Simulation summary

[r²SCAN] GaAgSeS [Cc]: unit-cell volume = 369.6 Å³, number of atoms in the cell = 16
[r2SCAN+D3(BJ)] CdZnTe2 [P3m1]: unit-cell volume = 124.1 Å³, number of formula units Z = 1
[r²SCAN] ordered CuIn0.5Ga0.5O2 [P-3m1]: conventional cell volume (8 atoms) = 98.13 Å³
[HSE06] BiCuOTe [P4/nmm]: unit cell volume (Z = 2) = 155.7 Å³, volume per atom = 19.46 Å³
[vdW-DF-C09] NiTi2 [Fm-3m]: unit cell volume = 191.7 Å³, number of atoms in the cell = 12, volume per atom = 15.97 Å³
[HSEsol+SOC] Mo5Nb [Cmmm]: volume of the conventional unit cell = 185.8 Å³, number of formula units Z = 2
[r2SCAN+rVV10] InPt2Sr2 [C2/c]: volume of the unit cell (20 atoms) = 495.4 Å³, volume per atom = 24.77 Å³
[PBEsol] Al2TlCsO4 [C2]: cell volume (32 atoms) = 527.7 Å³
[PBE] Ta2ZrN3 [C2/m]: unit cell volume = 268.6 Å³, number of atoms in the cell = 24
[LAK] brucite Mg(OH)2 [P-3m1]: conventional cell volume = 40.30 Å³, number of atoms in the cell = 5, volume per atom = 8.060 Å³
[r²SCAN] Rh3Zr3Hf2 [Immm]: cell volume = 298.2 Å³, number of formula units Z = 2, volume per atom = 18.64 Å³
[MACE-MPA-0 (machine-learned potential)] Ba2S3 [I41md]: unit cell volume = 600.1 Å³, number of formula units Z = 4, volume per atom = 30.01 Å³
[r²SCAN] ZnCuGe2O6 [C2/c]: volume of the conventional unit cell = 452.8 Å³, number of atoms in the cell = 40
[SG4] ZnPb3SSe3 [Cm]: volume of the conventional unit cell = 425.9 Å³, number of formula units Z = 2, volume per atom = 26.62 Å³
[r2SCAN+D3(BJ)] cubic TaKO3: conventional cell volume (5 atoms) = 63.09 Å³
[r²SCAN] C15 Pt2Na: unit cell volume (Z = 8) = 423.1 Å³